Q: What does DFT (r2SCAN) give for cubic MoTc2Zr (#225)?
A: The total magnetic moment is 0.00 μB/formula unit.

Task: estimate the DFT (r2SCAN) result for cubic perovskite F3MgRb (#221).
Answer: total magnetic moment 0.00 μB/formula unit

Q: What does DFT (r2SCAN) give for SrNi4P3 (P4/mmm)?
A: The total magnetic moment is 0.00 μB/formula unit.

Q: What does DFT (r2SCAN) give for orthorhombic Cu2RbTaTe4 (#28)?
A: The total magnetic moment is 0.00 μB/formula unit.

Task: estimate the DFT (r2SCAN) result for V5Mn4Ru (P4/mmm).
Answer: total magnetic moment 0.39 μB/formula unit

Q: What does DFT (r2SCAN) give for orthorhombic PdYbZn (#62)?
A: The total magnetic moment is 0.00 μB/formula unit.

Task: estimate the DFT (r2SCAN) result for La4N3F (Cmmm).
Answer: total magnetic moment 0.00 μB/formula unit

Task: estimate the DFT (r2SCAN) result for RbNaDy2O4 (R-3m) (remark: 4f moments left out).
Answer: total magnetic moment 0.00 μB/formula unit

Task: estimate the EV93 result for rhombohedral AsCuFeO6Sb (#146) (remark: another spin order may be lower).
Answer: total magnetic moment 3.0 μB/formula unit

Task: estimate the DFT (r2SCAN) result for half-Heusler CoGeV.
Answer: total magnetic moment 0.00 μB/formula unit

Q: What does DFT (PBEsol) give for C14 Mn2Zr (remark: other calculations of this phase find no net moment)?
A: The total magnetic moment is 0.96 μB/formula unit.

Task: estimate the DFT (r2SCAN) result for Mn3Fe3Co2Ni4 (P4mm).
Answer: total magnetic moment 27.81 μB/formula unit

Q: What does r2SCAN+rVV10 give for scrutinyite-type O2Sn?
A: The total magnetic moment is 0.00 μB/formula unit.

Task: estimate the r2SCAN+rVV10 result for rhombohedral GeSSb2Se3 (#160).
Answer: total magnetic moment 0.00 μB/formula unit

Q: What does r2SCAN+U give for KMg2FeAlSi3O12 (P1)?
A: The total magnetic moment is 0.00 μB/formula unit.

Task: estimate the DFT-LDA result for Mg2Fe3Ga (R-3m) (remark: another spin order may be lower).
Answer: total magnetic moment 4.96 μB/formula unit

Task: estimate the DFT (r2SCAN) result for tetragonal FePd7 (#139).
Answer: total magnetic moment 5.77 μB/formula unit

Q: What does r2SCAN+rVV10 give for monoclinic O3PbSi (#15)?
A: The total magnetic moment is 0.00 μB/formula unit.

Q: What does DFT (PBE) give for tetragonal HfO6Sr2Zr (#87)?
A: The total magnetic moment is 0.00 μB/formula unit.

Q: What does DFT (r2SCAN) give for hexagonal CsO9Si3V (#188)?
A: The total magnetic moment is 0.00 μB/formula unit.

Task: estimate the DFT (r2SCAN) result for tetragonal SbSi2TeZr2 (#99).
Answer: total magnetic moment 0.00 μB/formula unit

Q: What does hybrid DFT (HSE06) give for tetragonal Hg3MnSe4 (#111)?
A: The total magnetic moment is 0.00 μB/formula unit.

Q: What does DFT (r2SCAN) give for Zn4PTe2I (I-4)?
A: The total magnetic moment is 0.00 μB/formula unit.

Task: estimate the HSEsol result for tetragonal Al3BaLiN4 (#84).
Answer: total magnetic moment 0.00 μB/formula unit

Q: What does rVV10 give for monoclinic CoFe3Pt2 (#12) (remark: another spin order may be lower)?
A: The total magnetic moment is 10.10 μB/formula unit.

Q: What does DFT (r2SCAN) give for orthorhombic CoFe5Pt6 (#71) (remark: another spin order may be lower)?
A: The total magnetic moment is 20.27 μB/formula unit.

Task: estimate the MS-PBEl result for hexagonal Fe3Ta2V (#194) (remark: doubtful; other calculations of this phase find no net moment).
Answer: total magnetic moment 4.23 μB/formula unit

Q: What does DFT (PBEsol) give for tetragonal CoMn (#123)?
A: The total magnetic moment is 0.00 μB/formula unit.

Task: estimate the DFT (r2SCAN) result for tetragonal Co4PSi3Y2 (#99).
Answer: total magnetic moment 1.34 μB/formula unit

Task: estimate the DFT (r2SCAN) result for cubic Co2Gd (#227).
Answer: total magnetic moment 5.11 μB/formula unit

Q: What does DFT (r2SCAN) give for trigonal Cu2LiP (#164)?
A: The total magnetic moment is 0.00 μB/formula unit.

Q: What does DFT (r2SCAN) give for tetragonal Mg4Zr3 (#139) (remark: the magnetic order is undecided)?
A: The total magnetic moment is 0.59 μB/formula unit.